* Pt₂Ca₃Ge₂ (space group Pbcm): r2SCAN meta-GGA average QTAIM atomic volume of Ca 14.3 Å3, average QTAIM atomic volume of Pt 28.5 Å3, average QTAIM atomic volume of Ge 26.8 Å3
* Gd3Mg2Au3Al (space group Amm2): r2SCAN meta-GGA average QTAIM atomic volume of Gd 19.2 Å3, average QTAIM atomic volume of Mg 7.9 Å3, average QTAIM atomic volume of Au 37.8 Å3, average QTAIM atomic volume of Al 15.6 Å3
* CrVSi₄ (space group C2/m): r2SCAN meta-GGA average QTAIM atomic volume of V 9.4 Å3, average QTAIM atomic volume of Cr 10.2 Å3, average QTAIM atomic volume of Si 13.2 Å3
* chalcopyrite ZnGeSb2 (space group I-42d): r2SCAN+rVV10 average QTAIM atomic volume of Zn 18.7 Å3, average QTAIM atomic volume of Ge 24.5 Å3, average QTAIM atomic volume of Sb 34.5 Å3
* double perovskite AlNaK₂H₆: r2SCAN meta-GGA average QTAIM atomic volume of K 19.8 Å3, average QTAIM atomic volume of Na 9.4 Å3, average QTAIM atomic volume of Al 4.7 Å3, average QTAIM atomic volume of H 12.7 Å3
* Mg₂KCs₂Br₇ (space group I4/mmm): r2SCAN+rVV10 average QTAIM atomic volume of Cs 38.4 Å3, average QTAIM atomic volume of K 23.6 Å3, average QTAIM atomic volume of Mg 5.9 Å3, average QTAIM atomic volume of Br 39.2 Å3
* Fe-langasite Fe₃Sr₃SbSi₂O₁₄: r2SCAN+U average QTAIM atomic volume of Sr 17.4 Å3, average QTAIM atomic volume of Fe 8.8 Å3, average QTAIM atomic volume of Sb 8.8 Å3, average QTAIM atomic volume of Si 2.9 Å3, average QTAIM atomic volume of O 15.5 Å3
* Ni₃Se₄ (trinickel tetraselenide) (space group P-1): r2SCAN meta-GGA average QTAIM atomic volume of Ni 11.2 Å3, average QTAIM atomic volume of Se 22.2 Å3
* CuPr₄Br₅ (space group C2/m): r2SCAN+rVV10 average QTAIM atomic volume of Pr 23.3 Å3, average QTAIM atomic volume of Cu 30.1 Å3, average QTAIM atomic volume of Br 37.7 Å3
* In₂CaF₈ (space group C2/m): r2SCAN meta-GGA average QTAIM atomic volume of Ca 12.0 Å3, average QTAIM atomic volume of In 10.4 Å3, average QTAIM atomic volume of F 11.8 Å3
* Sn₅Ga₂Ca₅ (space group C2/m): r2SCAN meta-GGA average QTAIM atomic volume of Ca 15.5 Å3, average QTAIM atomic volume of Ga 25.1 Å3, average QTAIM atomic volume of Sn 39.9 Å3
* ThY₃Rb₃Te₈ (space group R-3m): r2SCAN+rVV10 average QTAIM atomic volume of Rb 30.2 Å3, average QTAIM atomic volume of Y 16.6 Å3, average QTAIM atomic volume of Th 24.0 Å3, average QTAIM atomic volume of Te 51.0 Å3
* Ni4CuZn (space group Cmmm): r2SCAN meta-GGA average QTAIM atomic volume of Ni 11.0 Å3, average QTAIM atomic volume of Cu 11.2 Å3, average QTAIM atomic volume of Zn 10.8 Å3
* RaSr3Sn2 (space group Pmc21): r2SCAN meta-GGA average QTAIM atomic volume of Ra 38.7 Å3, average QTAIM atomic volume of Sr 24.8 Å3, average QTAIM atomic volume of Sn 66.6 Å3
* Cr₃W₂B₄ (space group P2₁/c): r2SCAN meta-GGA average QTAIM atomic volume of W 12.8 Å3, average QTAIM atomic volume of Cr 8.5 Å3, average QTAIM atomic volume of B 8.6 Å3
* Sr4CaH10 (space group R-3m): r2SCAN meta-GGA average QTAIM atomic volume of Sr 19.6 Å3, average QTAIM atomic volume of Ca 14.5 Å3, average QTAIM atomic volume of H 14.7 Å3